Calculated properties

compound  space group  system  method  result
Ba<sub>2</sub>Fe<sub>3</sub>PdAs<sub>4</sub>  P4<sub>2</sub>/mcm  double counting: fixed, bands: r2scan, kelvin: 600  r2SCAN+DMFT at 600 K with a fixed double counting  magnetic-ion contribution to the states at the poorer edge of the DMFT gap (0 if there is no gap or a wide band sets it) 0.00 %
AgCuIn2S4  I-42m  (102) surface, ending in S over AgCuIn2S2  r²SCAN  γ<sub>surf</sub> 0.48 J/m²
Mg<sub>2</sub>Pd<sub>5</sub>GaSi<sub>2</sub>  P4/mbm  -  r²SCAN  Ga quadrupolar coupling magnitude 3.94 MHz; highest Ga NQR frequency 1.97 MHz; EFG V<sub>zz</sub> (Si) -1.07 ×10²¹ V/m²; asymmetry parameter of the electric field gradient at Si 0.07
Fm-3m CaF2(111) on P4/nmm TmOI(001)  -  -  r2SCAN+rVV10  work of interfacial separation 0.197 J/m²; shortest interatomic distance across the interface 3.30 Å; interfacial dipole shift -0.108 eV